First-principles data

GFN1-xTB (tight binding) predicts that ordered GaP₀.₈Sb₀.₂ (space group Imm2, orthorhombic) (remark: without LO-TO splitting) has a top zone-centre optical mode of 337 1/cm.
r2SCAN+U predicts that BaMnF₅ (space group C2/c, monoclinic) has a hull distance of 31 meV/atom and a mass density of 4.74 g cm⁻³.
SevenNet-0 (machine-learned potential) gives ordered In₁.₅Al₀.₅Se₃ (space group R3, rhombohedral) ((0001)-plane biaxial strain: +1.5%) a strain energy per atom of 3.368 meV/atom and a direction-averaged in-plane stress σip (positive for tension) of 1.429 GPa.
r2SCAN+rVV10 with HSE06 band edges predicts that the SiC(111)B [F4̄3m]/cuprite Cu₂O(111) heterojunction, fit 2 has a valence-band offset (SiC minus Cu₂O) of 0.174 eV and a conduction-band offset (SiC minus Cu₂O) of 0.445 eV.
r2SCAN+rVV10 gives a random substitutional alloy of Pb₀.₅Mn₀.₅Se (space group Fm3̄m, cubic) a cell volume per atom of 25 A^3/atom.
r2SCAN+rVV10 predicts that ScIn₃Se₆ (space group P3̄1m, trigonal) has a calculated band gap of 0.6 eV.
r²SCAN predicts that the (210) surface of Pd2Al (space group Pnma) (ending in PdAl over Pd) has an average surface stress (fxx + fyy)/2 (positive in tension) of 1.7 N/m.
r²SCAN predicts that Sc2CuSi2 (space group C2/m) has a Curie–Weiss temperature of 74 K.
r2SCAN + spin-orbit coupling gives electron carriers in Ba₂BiInS₅ (space group Cmc2₁, orthorhombic) a Seebeck coefficient α for a doping density of 1e+18/cm³ at 300 K of -574 μV K⁻¹, a Seebeck coefficient α for a doping density of 1e+19/cm³ at 300 K of -376 μV K⁻¹, a Seebeck coefficient α for a doping density of 1e+20/cm³ at 300 K of -181 μV K⁻¹ and a Seebeck coefficient α for a doping density of 1e+21/cm³ at 300 K of -32 μV K⁻¹.
r2SCAN+rVV10 gives PbC₁₂N₄H₁₀Cl₂ (space group P1̄, triclinic) a stiffness coefficient c44 of 22.9 GPa, a stiffness coefficient c55 of 3.7 GPa, a stiffness coefficient c66 of 5.3 GPa, a stiffness coefficient c14 of 2.1 GPa, a stiffness coefficient c15 of -0.6 GPa and a stiffness coefficient c16 of 1.2 GPa.
r²SCAN predicts that Cu₂Mo₃Se₄ (space group P1̄, triclinic) has a formation energy from the elements of -0.5 eV atom⁻¹.
HSE predicts that the (10-10) surface of La2Zn3Al6 (space group P-62m) (20.1 Å film) (remark: doubtful: it includes the strain energy of another functional's geometry) has a surface energy per unit area of 1.3 J/m2.